At the r2SCAN meta-GGA level, delafossite AgLuO₂ (space group R3̄m) shows a vib. entropy (50 K) of 18.4 J/(mol K), a vib. entropy (100 K) of 43.2 J/(mol K), a vib. entropy (200 K) of 83.2 J/(mol K), a vib. entropy (298 K) of 114.0 J/(mol K), a vib. entropy (600 K) of 176.8 J/(mol K) and a vib. entropy (1000 K) of 226.4 J/(mol K).

According to a learned potential, harmonic, at constant volume, without any electrons' part, on a structure that the potential relaxed and DFT didn't, NiBa₄O₅ (space group P4/nmm) has a harmonic heat capacity at 298 K by a learned potential of 225 J/(mol K).

According to PBEsol+DMFT, VW₂TaP₄ (space group C2) has a Sommerfeld coefficient γ of 10.000 mJ/(mol K²).

At the r2SCAN+rVV10 level, As₄Te₃ (space group R3̄m) shows a formation energy relative to the convex hull of 42 meV per atom, an E_coh per atom of 2.78 eV per atom, a total DOS at the Fermi energy of 0.05 per eV per atom, a band-structure Sommerfeld coefficient γ_band of 0.91 mJ/(mol K²), a mass per unit volume of 6.22 g cm⁻³ and a formation enthalpy with spin-orbit coupling of 0.040 eV per atom.

At the r2SCAN meta-GGA level, Ba2Au6AlGe (space group Immm) shows a formation energy relative to the convex hull of 91 meV per atom, an E_coh per atom of 3.76 eV per atom, a total DOS at the Fermi energy of 0.30 per eV per atom, a band-structure Sommerfeld coefficient γ_band of 7.2 mJ/(mol K²), a mass per unit volume of 10.27 g cm⁻³ and a formation enthalpy with spin-orbit coupling of -0.544 eV per atom.

At the r2SCAN meta-GGA level, Sc₂SrO₄ (space group Fd3̄m) shows a molar heat capacity at constant volume at 50 K of 16.1 J/(mol K), a molar heat capacity at constant volume at 100 K of 53.9 J/(mol K), a molar heat capacity at constant volume at 200 K of 112.0 J/(mol K), a molar heat capacity at constant volume at 298 K of 139.3 J/(mol K), a molar heat capacity at constant volume at 600 K of 164.5 J/(mol K) and a molar heat capacity at constant volume at 1000 K of 170.8 J/(mol K).

According to PBEsol+DMFT, Fe2PtAl3 (space group P4/mmm) (-2% uniaxial strain along [100]) has a Sommerfeld coefficient γ of 18.660 mJ/(mol K²).

According to r2SCAN meta-GGA, BaCF (space group C2/m) has a molar heat capacity at constant volume at 50 K of 19.8 J/(mol K), a molar heat capacity at constant volume at 100 K of 43.5 J/(mol K), a molar heat capacity at constant volume at 200 K of 61.5 J/(mol K), a molar heat capacity at constant volume at 298 K of 66.3 J/(mol K), a molar heat capacity at constant volume at 600 K of 70.5 J/(mol K) and a molar heat capacity at constant volume at 1000 K of 72.6 J/(mol K).

At the r2SCAN meta-GGA level, Pd₄Hf₃As₄ (space group Pm) shows a formation energy relative to the convex hull of 0.0 meV per atom, an E_coh per atom of 5.12 eV per atom, a total DOS at the Fermi energy of 0.08 per eV per atom, a band-structure Sommerfeld coefficient γ_band of 2.1 mJ/(mol K²), a mass per unit volume of 10.61 g cm⁻³ and a formation enthalpy with spin-orbit coupling of -0.842 eV per atom.

According to PBEsol+DMFT, AlCdPdHf (space group F4̄3m) has a Sommerfeld coefficient γ of 3.108 mJ/(mol K²).

At the r2SCAN meta-GGA level, Rh₇Ba₃B₂ (space group R3̄m) shows a formation energy relative to the convex hull of 0.0 meV per atom, an E_coh per atom of 5.07 eV per atom, a total DOS at the Fermi energy of 0.52 per eV per atom, a band-structure Sommerfeld coefficient γ_band of 14.8 mJ/(mol K²) and a mass per unit volume of 9.14 g cm⁻³.

At the r2SCAN+rVV10 level, InAu₂Te₄ (space group I4₁/amd) shows a formation energy relative to the convex hull of 99 meV per atom, an E_coh per atom of 3.00 eV per atom, a total DOS at the Fermi energy of 0.34 per eV per atom, a band-structure Sommerfeld coefficient γ_band of 5.60 mJ/(mol K²), a mass per unit volume of 7.80 g cm⁻³ and a formation enthalpy with spin-orbit coupling of -0.094 eV per atom.